{"formula": "OsP2(010)/Si(100), lattice match 3", "xc": "r²SCAN+rVV10", "shortest interatomic distance across the interface [angstrom]": 2.24, "interface dipole Δ [eV]": 0.0181}